Crystal  Symmetry  Case  Method  Result
Ca4Au5In  P4/mmm  (110) surface, 7.6 Å film  HISS  computed band gap 0.00 eV
Cd2HgMgTe4  Cm  -  PET-OMat-S (machine-learned potential)  shear modulus (Hill average) 12.56 GPa; Young's modulus (Hill average) 33.57 GPa; Poisson's ratio (Hill average) 0.337; longitudinal speed of sound in a polycrystal 3.035 km/s; transverse speed of sound in a polycrystal 1.506 km/s; elastic Debye temperature 152.4 K
La2Ir2Ga  C2/c  -  r²SCAN  unscreened plasma energy of free electrons 2.27 eV; least unscreened plasma energy over polarisations 2.21 eV; lowest plasmon 12.60 eV; sunlight absorbed by an opaque piece 45 %; daylight through a 10 nm film 26 %; width of hyperbolic range 0.00 eV
MgHfZnCd  Pmmm  -  GGA-PBEsol  density of states within about 0.4 eV of the Fermi level 0.429 states/eV per atom
ZnTa2N4  Fd-3m  -  G0W0 with the Wannier-Mott model (from r2SCAN)  energy of the lowest direct exciton by G0W0 and the Bethe-Salpeter equation 1.09 eV
La2Pd4InAl  P-3m1  -  r²SCAN  colour CIELAB (L*) 69; colour CIELAB (a*) 10; colour CIELAB (b*) 3; colour CIELAB (C*) 11
Y4PtGa3  Imm2  -  r²SCAN  volume 23.4 Å³ per atom
CrHfTaO6  P42nm  temp. 600 K  r2SCAN+U  cubic forces at classical thermal displacements percent of harmonic 19; four phonon percent of heat carrying phonons scattering 12; tunnelling percent of conductivity 13
MnAuBr4  P-1  -  r2SCAN+U+rVV10  energy above hull 80 meV/atom; density 5.64 g/cm³; formation energy with spin-orbit coupling -0.618 eV/atom
K2CrWN4  P1  -  r²SCAN  electron density of states mass 1.2 m_e; effective density of conduction states at 300 K 3.4e+19 per cm³; distance to the next conduction band of its spin 0.02 eV; hole mass 1.2 m_e; hole density of states mass 2.1 m_e; effective density of valence states at 300 K 7.6e+19 per cm³
rubidium copper trichloride  C2/c  -  r2SCAN+U+rVV10  field gradient Vzz (Rb) 3.28 ×10²¹ V/m²; field gradient's asymmetry (Rb) 0.30; quadrupole coupling size (Rb) 10.6 MHz; highest NQR line (Rb) 5.37 MHz; field gradient Vzz (Cu) -15.8 ×10²¹ V/m²; field gradient's asymmetry (Cu) 0.31
Ca2Sn(001) on top of tetragonal ZrO2(001)  -  -  r2SCAN+rVV10 with HSE06 band edges  valence offset (film less substrate) 5.11 eV; conduction offset (film less substrate) -0.205 eV